1. Mg2Hg2OF6 (No. 227): r²SCAN shifted to the HSE06 gap direct absorption edge (α = 10 μm⁻¹) 4.63 eV, direct-transition absorption coefficient α(589 nm) 0.00 per μm, limiting efficiency of a 0.5-micrometre-thick solar cell based on the direct absorption spectrum 0.5 %
2. SmCoSi2 (Cmcm): r²SCAN Vzz(Co) -0.60 ×10²¹ V/m², η of the EFG at Co 0.55, magnitude of CQ(Co) 6.13 MHz, highest pure quadrupole resonance frequency of cobalt 1.27 MHz
3. K4CuNi3F12 (Im-3m): r²SCAN+U shifted to the HSE06 gap direct absorption edge (α = 10 μm⁻¹) 6.24 eV, direct-transition absorption coefficient α(589 nm) 0.00 per μm, limiting efficiency of a 0.5-micrometre-thick solar cell based on the direct absorption spectrum 0.0 %
4. Zr2CoSi2 (No. 12): r²SCAN formation energy per atom -0.9 eV atom⁻¹